r2SCAN predicts that cubic ScMgCu3Se4 [P-43m] (at a temperature of 300 K) has an ω at 50% κph accumulation of 24 cm^-1 and an ω at 90% κph accumulation of 80 cm^-1.

r2SCAN gives BaSrScTaO6 [I-4] a mean atomic volume of 13.6 A^3/atom.

r2SCAN predicts that monoclinic In2Au5 [C2/m] has a shortest Au–Au distance of 2.81 Å and a shortest Au–In distance of 2.83 Å.

r²SCAN+U predicts that tetragonal MoFr3F8 [I-42m] has an effective mass of conduction electrons within the a–b plane of 4.2 mₑ and a me*[001] of 3.4 mₑ.

r2SCAN gives the (001) surface of MgH2Se2O8 [P21/c] (ending in half a plane of Mg over O) an outward shift δz of outer Mg atoms with respect to mid-slab of -1.23 Å.

PBEsol gives orthorhombic In2AlPd9 [Immm] a bulk modulus B0 of 178 GPa.

r²SCAN+U predicts that monoclinic BaNi3P4O14 [P21/c] has a G-modulus of 54.8 GPa, a Young's modulus of elasticity of 139 GPa, a negative ratio of transverse to axial strain of 0.26, a ρ_calc of 4.24 g/cm^3, a bulk modulus (K) of 96.2 GPa and an elastic anisotropy (universal index) of 0.17.

r²SCAN+rVV10 with HSE06 band edges predicts that Fm-3m PbF2(110) on P42/mnm TiO2(110) has a valence band lineup (PbF2 measured from TiO2) of -0.834 eV and a conduction band lineup (PbF2 measured from TiO2) of 1.22 eV.